First-principles data

Task: estimate the MS1 result for orthorhombic scandium lead tantalum oxide ScPb2TaO6 (Amm2).
Answer: unit cell volume (Z = 2) 282.5 Å³

Q: What does r²SCAN+rVV10 give for trigonal strontium magnesium silver arsenide Sr3Mg2Ag2As4 (P-3m1)?
A: The unit cell volume (Z = 1) is 272.5 Å³.

Q: What does DFT (PBEsol) give for Hf3Re3N (Fd-3m)?
A: The unit cell volume is 1758 Å³ and the number of atoms in the cell is 112.

Q: What does r2SCAN meta-GGA give for orthorhombic intermetallic NbRhCoAg (Pmmm)?
A: The unit cell volume (4 atoms) is 57.53 Å³.

Task: estimate the r2SCAN meta-GGA result for tetragonal NaMgAsO4 (I-4).
Answer: unit cell volume 211.3 Å³, number of formula units Z 2 and volume per atom 15.09 Å³

Q: What does r²SCAN+D4 give for monoclinic gallium selenide Ga2Se5 (P2_1)?
A: The unit cell volume is 375.6 Å³ and the number of formula units Z is 2.

Task: estimate the PET-OMAD-S (machine-learned potential) result for cubic silver selenide AgSe3 (Im-3m).
Answer: unit cell volume 163.2 Å³ and number of atoms in the cell 8

Q: What does HSE06 hybrid DFT give for zincblende HgSe?
A: The unit cell volume (Z = 4) is 236.7 Å³.

Q: What does r2SCAN meta-GGA give for trigonal intermetallic Ti2W7 (P-3m1)?
A: The unit cell volume is 142.2 Å³ and the number of formula units Z is 1.

Q: What does r2SCAN meta-GGA give for triclinic copper ruthenium oxide Cu2Ru2O5 (P1)?
A: The unit cell volume is 766.8 Å³ and the number of atoms in the cell is 72.

Q: What does r2SCAN meta-GGA give for orthorhombic intermetallic Ru5Ir3 (Cmmm)?
A: The unit cell volume is 220.3 Å³ and the number of formula units Z is 2.

Task: estimate the HSE06 hybrid DFT result for Ti4Ru (R-3m).
Answer: unit cell volume (hexagonal axes) 238.1 Å³ and number of atoms in the cell 15

Task: estimate the r2SCAN meta-GGA result for orthorhombic lithium platinum indium oxide LiPtInO4 (Imma).
Answer: unit cell volume (Z = 4) 346.9 Å³

Task: estimate the r2SCAN meta-GGA result for orthorhombic intermetallic TaTiMo2 (Cmmm).
Answer: unit cell volume 130.3 Å³ and number of formula units Z 2

Task: estimate the SCAN result for trigonal Al2PAs (P3m1).
Answer: unit cell volume 86.34 Å³, number of formula units Z 1 and volume per atom 21.58 Å³

Q: What does r2SCAN meta-GGA give for orthorhombic Cs2H2FBr3 (Fmm2)?
A: The unit cell volume (32 atoms) is 1037 Å³.